Calculated properties

compound & space group & case & theory & cubic forces at classical thermal displacements percent of harmonic & four phonon percent of heat carrying phonons scattering & tunnelling percent of conductivity \\
\hline
VCoSi & F-43m & at 600 K & DFT-r2SCAN & 16 & 9 & 0.00 \\